| compound | space group | case | theory | remark | result |
|---|---|---|---|---|---|
| Ag1 Ca1 Pt1 | Cmcm | - | DFT-r2SCAN | - | electric field gradient Vzz at Ca -1.82 ×10²¹ V/m²; EFG asymmetry parameter η at the Ca site 0.87; absolute value of the nuclear quadrupole coupling constant of calcium 1.80 MHz; highest nuclear quadrupole resonance frequency of calcium 0.354 MHz; electric field gradient Vzz at Ag 12.9 ×10²¹ V/m²; EFG asymmetry parameter η at the Ag site 0.03 |
| substitutional Ga impurity (Ge or Si site) at the SiO2/Si0.75Ge0.25(001) interface | - | 0.83×10¹⁴ per cm² | DFT-r2SCAN | a nearly equal site gives another shift; an idealized interface; this method failed its lab check | impurity segregation energy (interface minus bulk Si0.75Ge0.25) -0.04 eV |